Simulation summary

DFT-r2SCAN run on Y3PdPt2Sn3 (P-62m, #189) finished: formation enthalpy = -1.12 eV atom⁻¹
DFT-r2SCAN run on Al2TeO6 (P-31m, #162) finished: formation enthalpy = -2.29 eV atom⁻¹
DFT-PBEsol run on Co2FeB2 (P4/mbm, #127) finished: formation enthalpy = -0.24 eV atom⁻¹
rev-vdW-DF2 run on BaAl2Cd2 (I4/mmm, #139) finished: formation enthalpy = -0.24 eV atom⁻¹
DFT-r2SCAN run on Ti2GeSi3 (Pmmn, #59) finished: formation enthalpy = -0.50 eV atom⁻¹
SevenNet-l3i5 (machine-learned potential) run on Hf2TiCrN4 (Imma) finished: formation enthalpy = -1.35 eV atom⁻¹
DFT-HSE06 run on Co2Al3 (R-3m, #166) (remark: doubtful: it includes the strain energy of another functional's geometry) finished: formation enthalpy = -0.19 eV atom⁻¹
r2SCAN+rVV10 run on delta-MoN (P63mc) finished: formation enthalpy = -0.59 eV atom⁻¹; vs experiment: MoN (phase not stated): formation enthalpy = -70 kJ/mol
DFT-r2SCAN run on CuIn2PS2 (I-4m2) finished: formation enthalpy = -0.55 eV atom⁻¹
DFT-HSE06 run on AgAuCd2Ga2Te6 (P1, #1) finished: formation enthalpy = -0.42 eV atom⁻¹
DFT (LDA) run on ZnAsTe (Pmn21) (remark: doubtful: it includes the strain energy of another functional's geometry) finished: formation enthalpy = 0.03 eV atom⁻¹
r2SCANh run on zircon-type ScPO4 finished: formation enthalpy = -3.20 eV atom⁻¹
SCAN run on BaPd3Au2 (P6/mmm, #191) (remark: doubtful: it includes the strain energy of another functional's geometry) finished: formation enthalpy = -0.56 eV atom⁻¹
r2SCAN+rVV10 run on CaLaNi (Immm, #71) finished: formation enthalpy = -0.08 eV atom⁻¹
OFR2 run on Zr6AuSn (Pm-3, #200) finished: formation enthalpy = -0.41 eV atom⁻¹
DFT-r2SCAN run on Au4In3Ga (P2/c, #13) finished: formation enthalpy = -0.22 eV atom⁻¹
MACE-MPA-0 (machine-learned potential) run on TaTe2Se2 (Pma2, #28) finished: formation enthalpy = -0.40 eV atom⁻¹
DFT (LDA) run on LiCaMgSiN3 (C2/m) (remark: doubtful: it includes the strain energy of another functional's geometry) finished: formation enthalpy = -1.29 eV atom⁻¹
DFT-r2SCAN run on KLi6TaO6 (R-3m, #166) finished: formation enthalpy = -2.39 eV atom⁻¹
DFT-r2SCAN run on Ta5WAs2 (Immm, #71) finished: formation enthalpy = -0.30 eV atom⁻¹
DFT-r2SCAN run on Zn2Hg2S3Te (Pmmm, #47) finished: formation enthalpy = -0.18 eV atom⁻¹
DFT-PBEsol run on ZnPb4S2Se3 (I-4m2) finished: formation enthalpy = -0.32 eV atom⁻¹
r2SCANh run on TaON (Pca2_1, #29) finished: formation enthalpy = -2.14 eV atom⁻¹
DFT-r2SCAN run on cubic ScH3 finished: formation enthalpy = -0.49 eV atom⁻¹